Computed values

Y$_{5}$MgCu$_{4}$ intermetallic (P4/mmm, no. 123); DFT-r2SCAN; principal EFG component V$_{zz}$ at the Mg site -0.54 ×10²¹ V/m²; electric field gradient asymmetry η at the magnesium nucleus 0.00; magnitude of e²qQ/h at the Mg site 2.58 MHz; highest Mg NQR frequency 0.773 MHz
SrAgAlF6 (P-31c); DFT-r2SCAN; principal EFG component V$_{zz}$ at the Ag site 5.62 ×10²¹ V/m²; electric field gradient asymmetry η at the silver nucleus 0.00; principal EFG component V$_{zz}$ at the Sr site 3.02 ×10²¹ V/m²; electric field gradient asymmetry η at the strontium nucleus 0.00; magnitude of e²qQ/h at the Sr site 22.3 MHz; highest Sr NQR frequency 3.71 MHz
CaPdAu3 (Cmcm); DFT-r2SCAN; principal EFG component V$_{zz}$ at the Ca site 2.85 ×10²¹ V/m²; electric field gradient asymmetry η at the calcium nucleus 0.41; magnitude of e²qQ/h at the Ca site 2.81 MHz; highest Ca NQR frequency 0.592 MHz; electric field gradient asymmetry η at the palladium nucleus 0.98
Nb2V3Mo2 (R-3m); DFT-r2SCAN; principal EFG component V$_{zz}$ at the Nb site -1.61 ×10²¹ V/m²; electric field gradient asymmetry η at the niobium nucleus 0.87; magnitude of e²qQ/h at the Nb site 12.4 MHz; highest Nb NQR frequency 1.94 MHz; principal EFG component V$_{zz}$ at the Mo site -1.12 ×10²¹ V/m²; electric field gradient asymmetry η at the molybdenum nucleus 0.46
ScAg$_{8}$Al$_{4}$ intermetallic (I4/mmm, no. 139); DFT-r2SCAN; principal EFG component V$_{zz}$ at the Sc site 0.64 ×10²¹ V/m²; electric field gradient asymmetry η at the scandium nucleus 0.00; magnitude of e²qQ/h at the Sc site 3.39 MHz; highest Sc NQR frequency 0.726 MHz; principal EFG component V$_{zz}$ at the Al site -0.82 ×10²¹ V/m²; electric field gradient asymmetry η at the aluminum nucleus 0.38
C$_{12}$H$_{40}$As$_{2}$Mn$_{3}$N$_{8}$S$_{8}$ (P$\bar{1}$, no. 2); r²SCAN+rVV10; principal EFG component V$_{zz}$ at the As site -4.20 ×10²¹ V/m²; electric field gradient asymmetry η at the arsenic nucleus 0.38; magnitude of e²qQ/h at the As site 31.6 MHz; highest As NQR frequency 16.2 MHz
BaLa$_{5}$Sn$_{3}$ intermetallic (P6$_{3}$/mcm, no. 193); DFT-r2SCAN; principal EFG component V$_{zz}$ at the Ba site 12.3 ×10²¹ V/m²; electric field gradient asymmetry η at the barium nucleus 0.00; magnitude of e²qQ/h at the Ba site 70.0 MHz; highest Ba NQR frequency 35.0 MHz; principal EFG component V$_{zz}$ at the Sn site -3.57 ×10²¹ V/m²; electric field gradient asymmetry η at the tin nucleus 0.91
vanadium molybdenum oxide (V$_{3}$MoO$_{6}$) (R3, no. 146); r²SCAN+U; principal EFG component V$_{zz}$ at the Mo site 0.88 ×10²¹ V/m²; electric field gradient asymmetry η at the molybdenum nucleus 0.00; magnitude of e²qQ/h at the Mo site 0.466 MHz; highest Mo NQR frequency 0.140 MHz